Simulation summary

| crystal | symmetry | theory | result |
|---|---|---|---|
| Ta2O3F3 | I213 | r²SCAN | density 6.24 g/cm³; formation energy ΔEcp relative to the most competing phases 29 meV per atom; cohesion energy 6.61 eV per atom; N(EF) 0.25 per eV per atom |
| Ho2Ir5B4 | No. 69 | r2SCAN+rVV10 | density 14.84 g/cm³; formation energy ΔEcp relative to the most competing phases -33 meV per atom; N(EF) 0.27 per eV per atom |
| SrSi6N8 | No. 44 | r²SCAN | density 3.47 g/cm³; formation energy ΔEcp relative to the most competing phases -4 meV per atom; cohesion energy 5.84 eV per atom |
| Tb2BeAl2B7 | No. 38 | r²SCAN | density 5.97 g/cm³; formation energy ΔEcp relative to the most competing phases 54 meV per atom; N(EF) 0.15 per eV per atom |
| MgV4O10 | P-1 | r2SCAN+U | density 3.54 g/cm³; formation energy ΔEcp relative to the most competing phases 20 meV per atom |
| BaSc4Zr2GeC4 | No. 11 | r²SCAN | density 4.17 g/cm³; formation energy ΔEcp relative to the most competing phases 68 meV per atom; cohesion energy 6.05 eV per atom; N(EF) 0.28 per eV per atom |
| ScHf3N5 | Cmcm | r²SCAN | density 10.17 g/cm³; formation energy ΔEcp relative to the most competing phases 23 meV per atom; cohesion energy 7.15 eV per atom |
| NiLi3 | No. 123 | PBEsol | density 2.321 g/cm³; average nearest-neighbor distance ⟨dNN⟩ 2.542 Å; a-axis lattice constant 2.598 Å; unit-cell edge length c 8.425 Å; average first-shell bond length around the Li site 2.834 Å |